Computed values

Within r2SCAN meta-GGA, Hf₄Ti₄C₅ in C2/m, No. 12 is found to have a volume of the conventional unit cell (Z = 2) of 357.5 Å³.
Within r2SCAN meta-GGA, IrGe in Pnma, No. 62 is found to have a conventional cell volume (8 atoms) of 125.5 Å³.
Al₅Sn in Cmmm, No. 65 was studied in DFT (PBEsol), where its unit cell volume (12 atoms) equals 216.4 Å³ and its volume per atom equals 18.04 Å³.
Cu₂ZnSiTe₄ in Fmm2, No. 42 was studied in r2SCAN meta-GGA, where its unit cell volume equals 850.9 Å³ and its number of formula units Z equals 4.
Within r2SCAN meta-GGA, Cu₂Al₂TeSe₃ in C2, No. 5 is found to have a unit cell volume of 366.9 Å³, a number of formula units Z of 2 and a volume per atom of 22.93 Å³.
La2PdSn3 in Cm was studied in DFT (PBEsol), where its volume of the conventional unit cell equals 308.5 Å³, its number of atoms in the cell equals 12 and its volume per atom equals 25.71 Å³.
As₂Os₂O₇ in Fd3̄m, No. 227 was studied in DFT (PBEsol), where its cell volume V equals 975.6 Å³ and its number of atoms in the cell equals 88.
MgScGaC2 in P-4m2 was studied in DFT (PBE), where its unit cell volume equals 75.51 Å³ and its number of formula units Z equals 1.
Within r2SCAN+D3(BJ), GeAsSe in C2/m is found to have a unit-cell volume (12 atoms) of 298.5 Å³ and a volume per atom of 24.87 Å³.
TaNbP₂ in Cm, No. 8 was studied in DFT (PBEsol), where its unit cell volume equals 497.7 Å³ and its number of formula units Z equals 8.
Within r2SCAN+rVV10, FrLuO₂ in R3̄m, No. 166 is found to have a cell volume V (hexagonal axes) of 218.2 Å³ and a number of formula units Z of 3.
Ir2RhSe8 in P-1 was studied in DFT (PBEsol), where its cell volume (Z = 1) equals 210.8 Å³ and its volume per atom equals 19.16 Å³.
Within WC, BeHfSi in P6₃/mmc, No. 194 is found to have a unit cell volume (Z = 2) of 83.21 Å³.
Within r2SCAN meta-GGA, B1 BaO is found to have a cell volume V (Z = 4) of 170.4 Å³.
ZrRh in Pnma was studied in r2SCAN meta-GGA, where its unit cell volume equals 144.7 Å³ and its number of atoms in the cell equals 8.
WMoO6 in P4mm was studied in SevenNet-0 (machine-learned potential), where its unit-cell volume (8 atoms) equals 116.2 Å³.